Computed values

1. monoclinic SrZnC (#12): r2SCAN shortest C–C bond length 1.26 Å, shortest Zn–Zn bond length 2.45 Å, nearest-neighbour Sr–C distance 2.71 Å
2. orthorhombic MgRuCuGa (#47): r2SCAN nearest-neighbour Mg–Cu distance 2.60 Å, nearest-neighbour Ru–Ga distance 2.60 Å
3. monoclinic Ag₆S₂F (#12): r2SCAN nearest-neighbour Ag–F distance 2.50 Å, nearest-neighbour Ag–S distance 2.63 Å
4. cubic HfZrRuIr (#216): r2SCAN nearest-neighbour Hf–Ir distance 2.83 Å, nearest-neighbour Hf–Ru distance 2.83 Å, nearest-neighbour Zr–Ru distance 2.83 Å